Formula; Space group; Method; Remark; Result
MgZrIrAl; F4̄3m; TM; -; "cell volume V 261.9 Å³; number of formula units Z 4"
bcc tantalum; -; WC; -; "cell volume V 35.46 Å³; number of atoms in the cell 2; volume per atom 17.73 Å³"
In₃Al₃P₅Sb; Cm; HSE06; -; cell volume V (24 atoms) 583.9 Å³
Ti₂Tl; I4/mmm; r2SCAN; -; "cell volume V 111.8 Å³; number of formula units Z 2"
Cd₃(BO₃)As; P6₃/mmc; r2SCAN; -; cell volume V (16 atoms) 242.1 Å³
V6FeRu; Cmmm; r2SCAN; -; cell volume V (Z = 2) 204.8 Å³
SnZnS₂; P6̄m2; LDA; -; "cell volume V 205.3 Å³; number of atoms in the cell 8"
Na₆O₂S; P3̄1m; LDA; -; cell volume V (9 atoms) 172.0 Å³
LaPO₄ (lanthanum phosphate); I4₁/a; r2SCAN; -; cell volume V (24 atoms) 296.9 Å³
NaErO₂; R3̄m; PET-OMat-S (machine-learned potential); -; "cell volume V (hexagonal axes) 165.9 Å³; number of atoms in the cell 12; volume per atom 13.83 Å³"
h-yttrium manganite; P6₃cm; HSE06; -; "cell volume V 369.9 Å³; number of atoms in the cell 30"
CdHfF₆; R3̄; SevenNet-l3i5 (machine-learned potential); -; "cell volume V (hexagonal axes) 444.4 Å³; number of atoms in the cell 24"
Cs2MgH4; I4/mmm; SCAN0; -; "cell volume V 268.2 Å³; number of atoms in the cell 14"
GaSbO4; Cmmm; HSE06; -; "cell volume V 129.0 Å³; number of atoms in the cell 12"
LiICl2; R-3m; PBE; -; cell volume V (hexagonal axes, 12 atoms) 419.8 Å³
Sb4Sc3BiSe6Te6; Pm; rev-vdW-DF2; -; cell volume V (20 atoms) 573.2 Å³
Li₂NbN₂; P6₃/mmc; r2SCAN; -; "cell volume V (10 atoms) 92.60 Å³; volume per atom 9.260 Å³"
W₁₅MnB₁₆; C2; r2SCAN; -; cell volume V (64 atoms) 657.3 Å³
BaSr2CrF8; P-1; r²SCAN+rVV10; -; cell volume V (Z = 1) 194.0 Å³
HgZn₃S₂Te₂; P3m1; Stillinger-Weber (force field); -; "cell volume V 406.1 Å³; number of formula units Z 2"
Ru₂RhCoAl₄; R3m; SevenNet-0 (machine-learned potential); -; "cell volume V (hexagonal axes) 316.7 Å³; number of atoms in the cell 24; volume per atom 13.19 Å³"
Sn4Ge7C; P3m1; SOGGA; -; cell volume V (Z = 1) 290.3 Å³
MgYRu; Cmcm; PET-OMAD-S (machine-learned potential); doubtful: it relaxed to a cell whose proportions differ from the given one's by over 8%; cell volume V (Z = 8) 464.6 Å³
VWGe; P-62m; PET-OMAD-S (machine-learned potential); -; "cell volume V 130.6 Å³; number of atoms in the cell 9; volume per atom 14.51 Å³"
ThNi₂; P6/mmm; r2SCAN; -; cell volume V (3 atoms) 54.36 Å³
Ga₂AlAs₂Sb; Pmn2₁; PET-OMAD-S (machine-learned potential); -; "cell volume V (Z = 2) 295.2 Å³; volume per atom 24.60 Å³"
cubic zirconium nitride; -; PW91; -; "cell volume V (8 atoms) 97.67 Å³; volume per atom 12.21 Å³"
ScAl₄Sb₃P₂; P1; PET-OMat-S (machine-learned potential); -; "cell volume V 270.1 Å³; number of formula units Z 1"
Cs9In5As8; Ccce; r²SCAN+rVV10; -; cell volume V (88 atoms) 3214 Å³
GaSbP₂; P4̄m2; PBEsol+D3(BJ); -; "cell volume V 94.39 Å³; number of formula units Z 1; volume per atom 23.60 Å³"
ScGaAl₂N₄; Pmm2; r²SCAN+SOC; -; "cell volume V 92.80 Å³; number of formula units Z 1"
MgZn3O4; R3m; PBE; -; "cell volume V (hexagonal axes) 299.2 Å³; number of formula units Z 3"